rhombohedral LaOF, Tb-on-La substitution (Tb(La)), in the growth that favours it most by r²SCAN with HSE06 band edges (remark: further charges may be stable) -> formation energy with Fermi level in mid gap 0.33 eV
wurtzite-stannite Cu2CdGeS4, In-on-Cd substitution (In(Cd)), in the growth that favours it most by r²SCAN with HSE06 band edges -> formation energy with Fermi level in mid gap 0.47 eV
ScSiTe3 (P-31m), F-on-Te substitution (F(Te)), in the growth that favours it most by r²SCAN+rVV10 with HSE06 band edges -> formation energy with Fermi level in mid gap 1.55 eV
BiInTeS2 (P21/m), Ni-on-In substitution (Ni(In)), in the growth that favours it most by r²SCAN+rVV10 with HSE06 band edges (remark: further charges may be stable) -> formation energy with Fermi level in mid gap 0.66 eV